First-principles data

crystal	symmetry	system	functional	remark	defect formation energy [eV]
ScTiFe₄	F4̄3m, No. 216	neutral vacant Sc site, scandium-rich environment	DFT (r2SCAN)	-	4.10
Ca₂MnWN₄	Pmn2₁, No. 31	neutral vacant N site (site 2 of 3), 32-atom supercell, elemental reference states	r2SCAN+rVV10	doubtful: it includes the strain energy of another functional's geometry	3.35
Ba2CuO2F2	I4/mmm	neutral Cu vacancy, 35-atom cell, from the pure elements	DFT (r2SCAN)	-	1.24
Hf₂TiTaN	P4/mmm, No. 123	neutral Hf-on-Ta antisite defect, 30-atom supercell, elemental reference states	vdW-DF3-opt1	doubtful: it includes the strain energy of another functional's geometry	-0.10
AgSnF₆	P1̄, No. 2	neutral vacant F site (site 3 of 3), 32-atom supercell, elemental reference states	BEEF-vdW	doubtful: it includes the strain energy of another functional's geometry	1.56
SnSi₃	Cm, No. 8	neutral interstitial Cu, 40-atom cell, Sn-rich growth conditions	r2SCAN+rVV10	doubtful	1.26
Hf2ZrS4Te2	P-3m1	neutral Te-on-S antisite (next to 3 Hf), 36-atom cell, from the pure elements	HSE06+D3(BJ)	doubtful: it includes the strain energy of another functional's geometry	1.36
TiHg2Cd	P4/mmm	neutral Hg vacancy, 32-atom cell, from the pure elements	PET-OMat-S (machine-learned potential)	-	0.92